Simulation summary

Within r²SCAN, Fe2Pd5 (space group C2/c) is found to have a total spin moment per formula unit of 8.29 μB.
Within PBE+U, Na2LiCr4O8 (space group Pmmn) (remark: another spin order may be lower) is found to have a net moment per formula unit of 10.99 μB.
Within PBE, L12 PdFe3 (space group Pm-3m) is found to have a total magnetic moment of 8.38 μB per formula unit.
Within r²SCAN+U, CrCaAgF6 (space group P-31c) (remark: the magnetic order is undecided) is found to have a total magnetic moment of 3.00 μB per formula unit.
Pt3V2S6Se4 (space group P3m1) was studied in rev-vdW-DF2 (remark: another spin order may be lower), where its net magnetisation equals 2.25 μB per formula unit.
Within r²SCAN, MgCu3O4 (space group Pmm2) is found to have a net magnetic moment of 0.00 μB per formula unit.
NbAg3Te2Se2 (space group Cmm2) was studied in r²SCAN+rVV10, where its magnetic moment equals 0.00 μB/formula unit.
Mo2SiS6 (space group Aem2) was studied in r²SCAN+rVV10, where its total spin moment equals 0.00 μB/formula unit.
V2RbFrF6 (space group Fm-3m) was studied in r²SCAN+U, where its total spin moment equals 0.00 μB per formula unit.
Within r²SCAN+U, Co2K6O7 (space group P21/c) is found to have a net magnetic moment of 0.00 μB per formula unit.
SbAsO4 (space group Pnma) was studied in r²SCAN, where its net moment equals 0.00 μB/formula unit.
Within BEEF-vdW, Ni3Pt4CoFe (space group Cm) (remark: another spin order may be lower) is found to have a net magnetic moment of 8.14 μB/formula unit.